Simulation summary

Calculations on HfMgSc₂ [P4/mmm] with r2SCAN meta-GGA yield an abs. cross section per particle volume (small sphere in water, 400–700 nm) of 20 μm²/μm³ and an abs. cross section per particle volume (small sphere in water, 700–1350 nm) of 5.9 μm²/μm³.